formula  symmetry  theory  remark  total spin moment per formula unit [μB]
RuAlO4  P21/c  HSE06 hybrid DFT  other calculations of this phase find no net moment  1.00
NaAg3In4S8  R-3m  HSE06 hybrid DFT  -  0.00
Li2CaBeN2  P21/c  r²SCANh  -  0.00
Cr2Se3  P-1, #2  r2SCAN meta-GGA  -  6.0
Cu2CdO4  Fd-3m, #227  r²SCAN+U  -  4.00
AcGe2  P4332  r2SCAN meta-GGA  -  0.00
Si3As2O9  P-62c  r2SCAN meta-GGA  -  0.00
HfTiRe2  Fm-3m, #225  DFT (PBE)  -  0.00
La6NiBi2  P-62m, #189  r²SCAN+rVV10  -  1.12
NaNi4H8  C2/m  r2SCAN meta-GGA  -  0.00
Zr6ZnGa  Pm-3, #200  r2SCAN meta-GGA  -  0.00
Sr2CoRu3Si4  P-4m2, #115  r2SCAN meta-GGA  -  0.00
Ca3V17O20  R-3m  r²SCAN+U  -  0.00
MnFe3  Fm-3m, #225  r2SCAN meta-GGA  -  11.70
Ag3Ga  P-6m2, #187  r2SCAN meta-GGA  -  0.00
La2Co2O3Se2  I4/mmm  r2SCAN meta-GGA  -  0.00